DFT results

FeSi2 in Cmce
functional: strained cells' stresses (r²SCAN)
longitudinal (P-wave) modulus fed into AMSET: 394 GPa